Crystal & Symmetry & Theory & Result \\
\hline
Heusler NbCo$_2$Al & No. 225 & GAM & unit cell volume 211.2 Å³; number of atoms in the cell 16 \\
Y5ZnSe4 & I4/m & r2SCAN & unit cell volume 486.0 Å³; number of atoms in the cell 20 \\
rhombohedral NiZnSn$_2$O$_6$ & No. 146 & HSE06 & unit cell volume (hexagonal axes) 337.5 Å³; number of formula units Z 3 \\
Ba3HfTiSnO9 & P3m1 & SevenNet-l3i5 (machine-learned potential) & unit cell volume (15 atoms) 212.8 Å³ \\
monoclinic BaTi$_5$Al$_3$ & No. 14 & r2SCAN & unit cell volume (72 atoms) 1590 Å³ \\
rhombohedral K$_2$Ni$_3$Te$_4$ & No. 166 & r2SCAN & unit cell volume (hexagonal axes) 804.9 Å³; number of atoms in the cell 27; volume per atom 29.81 Å³ \\
Lu4Ti3O12 & R-3 & rev-vdW-DF2 & unit cell volume (hexagonal axes) 632.2 Å³; number of formula units Z 3; volume per atom 11.09 Å³ \\
rhombohedral Ga$_2$CS & No. 160 & r2SCAN+D3(BJ) & unit cell volume (hexagonal axes) 193.1 Å³; number of atoms in the cell 12 \\